## LaInOSe2 (P4/nmm)
r2SCAN + SOC results
remark: The undoped crystal's own electrons and holes change the coefficient by 10 μV/K or more up to 10¹⁸ per cm³ at 900 K, and the second set's often at heavier doping and lower temperature too. Those values hang on the gap, and on giving electrons and holes the same relaxation time. r2SCAN usually makes a gap too narrow. HSE06 gives these bands a gap of 1.59 eV
S (undoped, τ ∝ 1/DOS, 900 K): -98 μV/K

## SrP2 (P21/c), holes
HSE06 + SOC results
highest power factor normalised by the relaxation time at room temperature: 6.4 ×10¹⁰ W/(m K² s)
highest power factor normalised by the relaxation time at 600 K: 15 ×10¹⁰ W/(m K² s)
highest power factor normalised by the relaxation time at 900 K: 25 ×10¹⁰ W/(m K² s)

## InSnGeN<sub>3</sub> (P6<sub>3</sub>), no spin
r2SCAN+rVV10 results
mass per unit volume: 5.63 g/cm³
cohesive energy per atom: 4.16 eV per atom

## ThOS(001) (P4/nmm) deposited on AlGaAs<sub>2</sub>(001) (P-4m2) [zincblende (100)]
r2SCAN+rVV10 results
interfacial work of separation: 0.994 J/m^2
shortest distance across the interface: 2.57 Å
interfacial dipole shift: -0.202 eV

## 1T-PtS2 (P-3m1), O on S's site, in the growth that favours it most
r2SCAN+rVV10 with HSE06 band edges results
formation energy ΔE<sub>f</sub> with the Fermi level at the center of the bandgap: 1.26 eV

## Ba<sub>2</sub>Ni<sub>3</sub>Ga (Pmm2)
DFT-r2SCAN results
frequency of the lowest Γ-point optical mode (negative values denote imaginary frequencies): 63.17 cm^-1

## Nb<sub>2</sub>IrS<sub>6</sub> (C2/m)
r2SCAN+rVV10 results
plasma energy ħω_p: 2.15 eV
RMS Fermi velocity: 4.66 ×10⁵ m/s
bulk resistivity × electron mean free path: 49.4 ×10⁻¹⁶ Ω m²
lowest Drude plasma frequency: 0.32 eV
maximum Drude plasma frequency: 3.69 eV
resistivity–mean free path product along the best axis: 16.9 ×10⁻¹⁶ Ω m²

## Ag<sub>2</sub>BeGeO<sub>4</sub> (I-4), holes
r2SCAN + SOC results
remark: The undoped crystal's own electrons and holes change the coefficient by 10 μV/K or more up to 10¹⁹ per cm³ at 900 K, and the second set's often at heavier doping and lower temperature too. Those values, of which some even have their sign reversed, hang on the gap, and on giving electrons and holes the same relaxation time. r2SCAN usually makes a gap too narrow. HSE06 gives these bands a gap of 2.16 eV
highest power factor normalised by the relaxation time at room temperature: 26 ×10¹⁰ W/(m K² s)
highest power factor normalised by the relaxation time at 600 K: 33 ×10¹⁰ W/(m K² s)
highest power factor normalised by the relaxation time at 900 K: 31 ×10¹⁰ W/(m K² s)